At the GGA-PBEsol level, BaEu4La (P4/mmm) shows a minimum optical phonon frequency ω_min at the Γ point (imaginary modes negative) of 31.26 cm^-1.
According to r2SCAN+rVV10, KLiZn2Cl6 (C2/c) has a nearest-neighbour Zn–Cl distance of 2.24 Å, a nearest-neighbour Li–Cl distance of 2.31 Å and a nearest-neighbour K–Cl distance of 2.97 Å.
At the r2SCAN+rVV10 level, W(110) bonded to ScB2(10−11) shows a work of interfacial separation per unit area of 4.10 J/m², an adhesion energy Wad (capped at twice the metal's surface energy) of 4.10 J/m², a wetting angle θ of 87 degrees and an interlayer distance at the interface of 1.79 Å.
According to GGA-PBEsol, ZrHfN2 (P3m1) has a density of states N(E) averaged over approximately EF ± 0.4 eV of 0.294 states/eV per atom.
According to HSE06 hybrid DFT, Al4N2PSb (Pm) (+0.5% axial strain in the [001] direction) has a density of states N(E) averaged over approximately EF ± 0.2 eV of 0.095 states/eV per atom.
According to r2SCAN meta-GGA, Ni9Sn2Sb (P4/mmm) has a ρλ figure of merit along the worst transport axis of 33.0 ×10⁻¹⁶ Ω m².
At the r2SCAN shifted to the HSE06 gap level, Al2(Se2O5)(SeO3)2 (Pc) shows a refractive index at 589 nm for light polarized at 26° to a of 1.82, a refractive index nb at 589 nm of 1.89 and a refractive index at 589 nm at 17° to the c axis of 1.94.
At the r2SCAN meta-GGA level, Ba3Pd4As4 (Pmmm) shows an E_f of -0.98 eV atom⁻¹.
According to GGA-PBEsol, the (110) facet of YScRhPt (P4mm) (11.7 Å thin film) (remark: doubtful) has a density of states N(E) averaged over approximately EF ± 0.2 eV of 0.532 states/eV per atom.
At the revTPSS level, CrB (Cmcm) shows a net spin moment of 0.00 μB/atom.
At the r2SCAN meta-GGA level, Mn3Pd12Ga (P4/mmm) (remark: metallic, and in good metals electrons carry most of the heat) shows a B/G ratio of 3.30, a P-wave velocity VP of 4.67 km/s, a shear wave velocity of 2.17 km/s, an average speed of sound of 2.44 km/s, a Debye characteristic temperature of 296 K and a minimum lattice thermal conductivity κ_min of 0.83 W/m·K.
At the HSEsol+SOC level, Zn2Ga2Sn2Sb5P (C2) (remark: doubtful) shows a calculated E_gap of 0.21 eV.
According to HSE06+D3, TiS2 (P-3m1) has a calculated E_gap of 0.38 eV. In experiments on it, the optical gap is 0.7 eV (C6, 298 K, Ti1+xS2, x near 0).
At the r2SCAN meta-GGA level, Sc3In (Pm-3m) shows a net spin moment of 0.47 μB/atom. Experiment gives Sc3In (P63/mmc) a saturation moment per atom of 0.0413 μB.
At the r2SCAN+rVV10 level, BaPtBiSb (Cmcm) shows a D(EF) of 0.35 per eV per atom.
At the r2SCAN+U level, MgVSiO5 (P1) shows a C44 of 85.5 GPa, a C55 of 77.0 GPa, a C66 of 65.0 GPa, a C14 of 14.4 GPa, a C15 of 31.8 GPa and a C16 of -22.1 GPa.
At the r2SCAN meta-GGA level, Fe2Co3Pt4 (C2/m) shows a density of states N(E) averaged over approximately EF ± 0.2 eV of 0.521 states/eV per atom, a near-EF spin polarization of -53.52 % and a maximum site-projected spin moment of 3.327 μB.
At the r2SCAN meta-GGA level, LaYRu4P4 (P4/mmm) shows a D(EF) of 0.37 per eV per atom.
According to r2SCAN+rVV10, K4Na2BiP (P-6m2) has an E_f of -0.45 eV atom⁻¹.
According to r2SCAN+rVV10, Rb2TiBr5Cl (I4mm) has an average Bader charge of Rb of 0.87 e, an average Bader charge of Ti of 1.98 e, an average Bader charge of Br of -0.61 e and an average Bader charge of Cl of -0.65 e.
According to PET-OMAD-S (machine-learned potential), In2AsBi (I-42d) has a minimum optical phonon frequency ω_min at the Γ point (imaginary modes negative) of 27.66 cm^-1.
At the HSE06 with spin–orbit coupling level, negative charge carriers (e⁻) in ZnGeAsP (Cc) shows a maximum power factor divided by relaxation time at 300 K with a Seebeck coefficient magnitude of at least 100 μV/K of 21 ×10¹⁰ W/(m K² s).
At the GGA-PBEsol level, NbMnRuGa (F-43m) shows a density of states N(E) averaged over approximately EF ± 0.4 eV of 0.833 states/eV per atom, a near-EF spin polarization of -63.79 % and a maximum site-projected spin moment of 0.942 μB.
According to r2SCAN with spin–orbit coupling, negative charge carriers (e⁻) in Zr3O3N2 (Cm) has a 900 K Seebeck coefficient when doped to 1e+18 carriers per cubic centimeter of -735 μV/K, a 900 K Seebeck coefficient when doped to 1e+19 carriers per cubic centimeter of -537 μV/K, a 900 K Seebeck coefficient when doped to 1e+20 carriers per cubic centimeter of -340 μV/K and a 900 K Seebeck coefficient when doped to 1e+21 carriers per cubic centimeter of -159 μV/K.